Calculated properties

Q: What does PBEsol give for Ca2ZrPt7P3 (I-4m2)?
A: The unit cell volume (26 atoms) is 440.5 Å³.

Task: estimate the r2SCAN result for TiO2(B) (C2/m).
Answer: unit cell volume 286.9 Å³ and number of atoms in the cell 24